{"formula": "kesterite ZnCu2SiTe4", "xc": "derived from AMSET without the carriers' screening of phonons (r²SCAN's bands fitted to HSE06's, with spin-orbit coupling), and from the phonons' Boltzmann equation (r²SCAN+rVV10)", "peak figure of merit with electrons at 300 K for the calculated lattice": 0.0474}